Calculated properties

PET-OMat-S (machine-learned potential) gives ordered Hg0.5Zn0.5SnSb2 (I-4, no. 82) (+4.5% shear strain between [110] and [001]) a softest optical mode frequency at q = 0 (negative if unstable) of 29.55 cm⁻¹.
r2SCAN meta-GGA gives Sc3RhGa12 (P4/mmm, no. 123) an average net Bader charge per Sc atom of 1.41 e, an average net Bader charge per Rh atom of -0.74 e and an average net Bader charge per Ga atom of -0.29 e.
r2SCAN with HSE06 band edges predicts that the point defect Nb_Zr in cubic BaZrO3 (remark: further charges may be stable) has a number of unpaired electrons in the +1 charge state of 0.00 and a number of unpaired electrons in the 0 charge state of 1.
r2SCAN+rVV10 gives CsRbK4Bi2 (P-6m2) an E above hull of 71 meV atom⁻¹, a cohesive energy per atom of 1.76 eV/atom, a ρ of 3.42 g/cm³ and a formation energy E_f calculated with spin–orbit coupling (SOC) of -0.462 eV/atom.